formula; symmetry; method; volume of the unit cell (hexagonal axes) [Å³]; number of formula units Z
TiSHCl; R3m; SevenNet-l3i5+D3(BJ) (machine-learned potential); 169.3; 3